Computed values

Formula & Symmetry & System & Method & Remark & Result \\
\hline
orthorhombic Y3AuO & Cmcm, no. 63 & - & r2SCAN meta-GGA & metallic, and in good metals electrons carry most of the heat & B/G 2.10; longitudinal wave velocity 4.44 km s⁻¹; transverse acoustic velocity 2.40 km s⁻¹; mean acoustic wave velocity 2.68 km s⁻¹; Debye characteristic temperature 288 K; amorphous limit of the lattice thermal conductivity 0.67 W m⁻¹ K⁻¹ \\
triclinic Zr2S4Br3Cl & P1, no. 1 & - & rVV10 & - & V/N 26 A^3/atom \\
rhombohedral GaCr3VTe8 & R3m, no. 160 & at 600 K & r2SCAN+rVV10 & - & median free path of the heat carriers 13 nm; median heat-carrier speed 1.8 km s⁻¹; median τ of heat-carrying phonons 6.1 ps \\
orthorhombic Ba(OH)2·H2O & Pmc21, no. 26 & - & r2SCAN+rVV10 and r2SCAN & - & highest electromechanical coupling k² in the thickness-shear mode 3.7 %; maximum effective transverse piezoelectric stress constant of a clamped thin film 0.29 C m⁻²; (e31,f²/ε)_max 1.3 GPa \\